With r2SCAN+rVV10, we obtain for PtSnS4 (P2/m) a single-layer ionisation potential of 6.40 eV, an electron affinity of the monolayer of 4.96 eV, a geometric thickness of one layer (without vdW radii) of 2.81 Å, a centre-to-centre layer separation in the crystal of 5.59 Å and a min. interlayer contact length of 3.48 Å.